1. VNb₃AgS₈ (No. 160): r²SCAN+rVV10 modulus of elasticity in shear 33.8 GPa, Young modulus 84.8 GPa, Poisson's ratio ν 0.25, mass per unit volume 4.77 g cm⁻³, bulk modulus under hydrostatic loading 49.2 GPa, A^U 3.3
2. GaMgAgSe₃ (No. 8): r²SCAN modulus of elasticity in shear 16 GPa, Young modulus 45 GPa
3. CrGaMgO₄ (No. 91): r²SCAN+U modulus of elasticity in shear 99.7 GPa, Young modulus 256 GPa, Poisson's ratio ν 0.29, mass per unit volume 4.93 g cm⁻³, bulk modulus under hydrostatic loading 199 GPa, A^U 0.17
4. Ni2In-type CaH₂ (No. 194): r²SCAN modulus of elasticity in shear 32.6 GPa, Young modulus 80.5 GPa, Poisson's ratio ν 0.23, mass per unit volume 2.10 g cm⁻³, bulk modulus under hydrostatic loading 47.1 GPa, A^U 0.91; vs experiment: CaH2 (orthorhombic, Pnma): density = 1.9 g/cm³ (calculated from unit cell)
5. TiSe5 (Cmcm): r²SCAN+rVV10 modulus of elasticity in shear 16.2 GPa, Young modulus 41.5 GPa, Poisson's ratio ν 0.28, mass per unit volume 5.03 g cm⁻³, bulk modulus under hydrostatic loading 26.1 GPa, A^U 16
6. GaNiLa₃ (No. 12): r²SCAN modulus of elasticity in shear 13.1 GPa, Young modulus 35.8 GPa, Poisson's ratio ν 0.37, mass per unit volume 6.90 g cm⁻³, bulk modulus under hydrostatic loading 42.2 GPa, A^U 2.3
7. MgCu₂SiSe₃S (No. 8): r²SCAN modulus of elasticity in shear 27.7 GPa, Young modulus 73.3 GPa, Poisson's ratio ν 0.32, mass per unit volume 4.43 g cm⁻³, bulk modulus under hydrostatic loading 69.6 GPa, A^U 0.78
8. RhY₆S₅ (No. 12): r²SCAN modulus of elasticity in shear 49.5 GPa, Young modulus 124 GPa, Poisson's ratio ν 0.26, mass per unit volume 5.08 g cm⁻³, bulk modulus under hydrostatic loading 85.1 GPa, A^U 0.39
9. Ni₅Co₂₄ (No. 217): r²SCAN modulus of elasticity in shear 60.7 GPa, Young modulus 166 GPa, Poisson's ratio ν 0.37, mass per unit volume 9.00 g cm⁻³, bulk modulus under hydrostatic loading 211 GPa, A^U 0.85
10. Mo₃HgSe₆ (No. 12): r²SCAN+rVV10 modulus of elasticity in shear 22 GPa, Young modulus 56 GPa
11. AlCu₅NiKAs₂ (No. 160): r²SCAN modulus of elasticity in shear 30 GPa, Young modulus 79 GPa
12. YSc5Pd6 (Cmmm): r²SCAN modulus of elasticity in shear 35.9 GPa, Young modulus 97.6 GPa, Poisson's ratio ν 0.36, mass per unit volume 7.13 g cm⁻³, bulk modulus under hydrostatic loading 115 GPa, A^U 0.04
13. In₃Hf₂Sc₇Sr₂C₃O₂ (No. 99): r²SCAN modulus of elasticity in shear 52 GPa, Young modulus 128 GPa
14. Cd₂CaSb₂ (No. 164): r²SCAN+rVV10 modulus of elasticity in shear 23 GPa, Young modulus 60 GPa
15. CaSc4Zn5 (P4/mmm): r²SCAN modulus of elasticity in shear 45.4 GPa, Young modulus 112 GPa, Poisson's ratio ν 0.23, mass per unit volume 4.67 g cm⁻³, bulk modulus under hydrostatic loading 70.1 GPa, A^U 0.84
16. ZnSiTeO₆ (No. 163): r²SCAN modulus of elasticity in shear 77.1 GPa, Young modulus 200 GPa, Poisson's ratio ν 0.30, mass per unit volume 5.72 g cm⁻³, bulk modulus under hydrostatic loading 153 GPa, A^U 1.3
17. PdCa₅O₆ (No. 12): r²SCAN modulus of elasticity in shear 76.2 GPa, Young modulus 190 GPa, Poisson's ratio ν 0.24, mass per unit volume 4.19 g cm⁻³, bulk modulus under hydrostatic loading 124 GPa, A^U 0.11
18. Y2RuPt3Ge4 (P-4m2): r²SCAN modulus of elasticity in shear 50.6 GPa, Young modulus 137 GPa, Poisson's ratio ν 0.35, mass per unit volume 10.6 g cm⁻³, bulk modulus under hydrostatic loading 153 GPa, A^U 0.26
19. Pt₂Ni₃Fe₂ (No. 12): r²SCAN modulus of elasticity in shear 69.9 GPa, Young modulus 189 GPa, Poisson's ratio ν 0.35, mass per unit volume 12.9 g cm⁻³, bulk modulus under hydrostatic loading 211 GPa, A^U 1.2
20. Fe₂O₉S₂ (No. 12): r²SCAN+U modulus of elasticity in shear 35.8 GPa, Young modulus 88.7 GPa, Poisson's ratio ν 0.24, mass per unit volume 3.42 g cm⁻³, bulk modulus under hydrostatic loading 37.1 GPa, A^U 2.8
21. SiNF (No. 31): r²SCAN+rVV10 modulus of elasticity in shear 56.4 GPa, Young modulus 138 GPa, Poisson's ratio ν 0.22, mass per unit volume 3.01 g cm⁻³, bulk modulus under hydrostatic loading 47.6 GPa, A^U 7.3
22. BeCo₆Si₁₂ (No. 8): r²SCAN modulus of elasticity in shear 97 GPa, Young modulus 247 GPa
23. In₂HgTe₃I₂ (No. 5): r²SCAN+rVV10 modulus of elasticity in shear 9 GPa, Young modulus 24 GPa
24. Ir₃Sc₄ (No. 166): r²SCAN+D4 modulus of elasticity in shear 54 GPa, Young modulus 144 GPa